{"compound": "CaCrF6", "space_group": "R-3", "method": "r²SCAN+U", "volume of the conventional unit cell (hexagonal axes) [Å³]": 343.0, "number of atoms in the cell": 24}
{"compound": "CoScSi", "space_group": "Pnma, orthorhombic", "method": "DFT-LDA", "volume of the conventional unit cell [Å³]": 165.8, "number of atoms in the cell": 12, "volume per atom [Å³]": 13.82}
{"compound": "In₃BP₂As₂", "space_group": "Pm, monoclinic", "method": "GGA-PBE", "volume of the conventional unit cell [Å³]": 192.2, "number of atoms in the cell": 8}
{"compound": "ScGa₂AsS₃", "space_group": "Cm, monoclinic", "method": "r²SCAN", "volume of the conventional unit cell [Å³]": 344.9, "number of formula units Z": 2}
{"compound": "Ga₅NiLu", "space_group": "P4/mmm, tetragonal", "method": "mBEEF", "volume of the conventional unit cell (Z = 1) [Å³]": 115.6}
{"compound": "Ni₃Ca₂Si₆", "space_group": "Cmmm, orthorhombic", "method": "r²SCAN", "volume of the conventional unit cell (22 atoms) [Å³]": 341.9}
{"compound": "ZnPtLa₂N", "space_group": "P4/mmm, tetragonal", "method": "PET-OMat-S (machine-learned potential)", "volume of the conventional unit cell [Å³]": 104.9, "number of formula units Z": 1}
{"compound": "half-Heusler NiErSb", "method": "r²SCAN", "volume of the conventional unit cell [Å³]": 247.1, "number of formula units Z": 4}
{"compound": "Rh₅Tc", "space_group": "P6̄m2, hexagonal", "method": "r²SCAN", "volume of the conventional unit cell (Z = 1) [Å³]": 82.86}
{"compound": "rock-salt cesium chloride", "method": "GGA-PBE", "volume of the conventional unit cell [Å³]": 352.0, "number of atoms in the cell": 8}
{"compound": "IrUSi₂", "space_group": "Immm, orthorhombic", "method": "PET-OMat-S (machine-learned potential)", "volume of the conventional unit cell [Å³]": 565.6, "number of atoms in the cell": 32}
{"compound": "Ga₂NSb", "space_group": "R3m, rhombohedral", "method": "GGA-PBEsol", "volume of the conventional unit cell (hexagonal axes, Z = 6) [Å³]": 428.5}
{"compound": "SrSb", "space_group": "P-62m", "method": "r²SCAN", "volume of the conventional unit cell [Å³]": 452.4, "number of atoms in the cell": 12, "volume per atom [Å³]": 37.70}
{"compound": "Ru₄Ca₃Sr₃O₁₄", "space_group": "P1, triclinic", "method": "r²SCAN", "volume of the conventional unit cell [Å³]": 302.9, "number of formula units Z": 1}
{"compound": "ScPdCoIn", "space_group": "F-43m", "method": "DFT-LDA", "remark": "doubtful", "volume of the conventional unit cell (Z = 4) [Å³]": 244.8}
{"compound": "InBi₃Se₆", "space_group": "P2₁/m, monoclinic", "method": "r²SCAN+rVV10", "volume of the conventional unit cell (Z = 2) [Å³]": 569.0}
{"compound": "Ca₃P₂ (calcium phosphide)", "space_group": "P3̄m1, trigonal", "method": "PET-MAD-S 1.6 (machine-learned potential)", "volume of the conventional unit cell (5 atoms) [Å³]": 132.3, "volume per atom [Å³]": 26.46}
{"compound": "Cd8SSe7", "space_group": "P3m1", "method": "GGA-PBEsol", "volume of the conventional unit cell [Å³]": 443.0, "number of formula units Z": 1}
{"compound": "YGdRb₂Se₄", "space_group": "P3̄m1, trigonal", "method": "r²SCAN+rVV10", "volume of the conventional unit cell [Å³]": 243.4, "number of formula units Z": 1, "volume per atom [Å³]": 30.43}
{"compound": "SnSeTe", "space_group": "P3m1", "method": "PET-OMAD-S (machine-learned potential)", "volume of the conventional unit cell (3 atoms) [Å³]": 80.09, "volume per atom [Å³]": 26.70}
{"compound": "PdKRb₂Cl₅F", "space_group": "Cm, monoclinic", "method": "vdW-DF2", "volume of the conventional unit cell (20 atoms) [Å³]": 572.6, "volume per atom [Å³]": 28.63}
{"compound": "Tm₄S₃", "space_group": "R3̄m, rhombohedral", "method": "r²SCAN+rVV10", "volume of the conventional unit cell (hexagonal axes) [Å³]": 452.3, "number of atoms in the cell": 21}
{"compound": "CuMg₄Si", "space_group": "I422, tetragonal", "method": "DFT-LDA", "volume of the conventional unit cell [Å³]": 212.0, "number of formula units Z": 2}
{"compound": "Ta₂O₅ (tantalum(V) oxide)", "space_group": "Cm, monoclinic", "method": "GGA-PBEsol", "volume of the conventional unit cell [Å³]": 535.8, "number of formula units Z": 6}